First-principles data

Cs2ReO3Cl3 (Pnma), (101) surface, ending in 2 Cl over CsCl
functional: r2SCAN+rVV10
calculated gap at face: 1.85 eV

orthorhombic Ba2ZnF6 (barium zinc fluoride) (Cmce), (001)-oriented surface, top layer half a plane of F, then F
functional: r²SCAN
calculated gap at face: 5.58 eV